DFT results

* AlNbO$_4$ [Cmc2$_1$]: r2SCAN+rVV10 unit cell volume (Z = 4) 283.5 Å³
* K4IrO3Te [P42/mmc]: r²SCAN cell volume V (18 atoms) 581.4 Å³
* Ba$_3$MgNb$_2$O$_9$ [P6$_3$/mmc]: r²SCAN conventional cell volume 427.5 Å³, number of formula units Z 2
* sulvanite Cu3VS4 [P-43m]: PET-MAD-S 1.6 (machine-learned potential) unit-cell volume (Z = 1) 157.4 Å³
* WSe3 [P4/ncc]: r2SCAN+D3(BJ) unit cell volume 457.1 Å³, number of formula units Z 4
* NbWRh$_2$Ni$_4$ [Cmmm]: HISS unit cell volume (16 atoms) 199.2 Å³, volume per atom 12.45 Å³
* Ga5AlN6 [R3]: TPSS unit-cell volume (hexagonal axes) 411.3 Å³, number of atoms in the cell 36, volume per atom 11.43 Å³
* VCo$_2$Pt [P4/mmm]: GGA-PBEsol cell volume (Z = 1) 47.30 Å³
* Mo$_2$Ag$_2$Cu [I4mm]: r²SCAN unit cell volume 152.5 Å³, number of formula units Z 2
* Ga$_7$P$_2$As$_5$ [R3m]: PET-OMat-S (machine-learned potential) volume of the conventional unit cell (hexagonal axes, 42 atoms) 963.9 Å³, volume per atom 22.95 Å³
* Ca$_4$RhAl$_3$ [Pmm2]: SevenNet-l3i5 (machine-learned potential) unit cell volume (8 atoms) 216.2 Å³, volume per atom 27.02 Å³
* GaBNAs [P-6m2]: PBEsol+D3(BJ) (remark: doubtful: it relaxed to a cell whose proportions differ from the given one's by over 8%) unit cell volume (Z = 1) 59.97 Å³, volume per atom 14.99 Å³
* Ni2GeSi [P4/mmm]: GGA-PBE unit cell volume (4 atoms) 50.83 Å³, volume per atom 12.71 Å³
* BeCu$_2$ [Fd$\bar{3}$m]: GGA-PBE unit-cell volume 295.3 Å³, number of formula units Z 8, volume per atom 12.31 Å³
* NbVN [P4/nmm]: HSE12+SOC unit cell volume (6 atoms) 68.13 Å³
* Pt$_2$AuIn [I4/mmm]: r²SCAN unit cell volume 134.6 Å³, number of formula units Z 2
* AuSbSe [C2/m]: r²SCAN unit cell volume 310.8 Å³, number of atoms in the cell 12
* ZnO [F-43m]: LDA conventional cell volume (Z = 4) 92.01 Å³
* BaCa$_2$C$_3$N$_6$ [C2/m]: LDA volume of the unit cell 367.7 Å³, number of atoms in the cell 24, volume per atom 15.32 Å³
* MgSnSe [P-3m1]: r2SCAN+rVV10 volume of the unit cell (78 atoms) 2176 Å³, volume per atom 27.90 Å³
* LiGa [P6$_3$/mmc]: r²SCAN cell volume (Z = 4) 135.2 Å³
* zinc-blende ZnS [F$\bar{4}$3m]: r2SCAN+D3(BJ) volume of the unit cell 153.1 Å³, number of formula units Z 4, volume per atom 19.14 Å³
* NaLiNb2O6 [R3]: GGA-PBE conventional cell volume (hexagonal axes, 30 atoms) 358.5 Å³
* NaGdSe$_2$ [R$\bar{3}$m]: MACE-MPA-0 (machine-learned potential) cell volume V (hexagonal axes, 12 atoms) 320.0 Å³, volume per atom 26.67 Å³
* bcc W: LDA conventional cell volume 30.70 Å³, number of atoms in the cell 2
* BaCa$_2$MgRh [P4/mmm]: r²SCAN unit cell volume (5 atoms) 164.7 Å³
* Sc$_2$H$_2$ClBr$_3$ [P3m1]: rev-vdW-DF2 conventional cell volume 149.2 Å³, number of atoms in the cell 8
* LuN6 [P63/m]: r²SCAN unit cell volume (14 atoms) 215.2 Å³
* Hf$_2$Nb$_2$TiC$_5$ [I4mm]: GGA-PBEsol unit-cell volume 225.7 Å³, number of formula units Z 2
* KTiS2 [P63/mmc]: r²SCAN cell volume V 167.5 Å³, number of formula units Z 2
* Pt$_2$RhIn [I4/mmm]: r²SCAN unit cell volume 127.7 Å³, number of formula units Z 2
* C49 HfSi$_2$: PET-OMAD-S (machine-learned potential) cell volume V 190.9 Å³, number of formula units Z 4